{"compound": "BaMnSTe", "space_group": "Pmm2", "method": "DFT-PBEsol", "unit cell volume (Z = 2) [Å³]": 224.3, "volume per atom [Å³]": 28.04}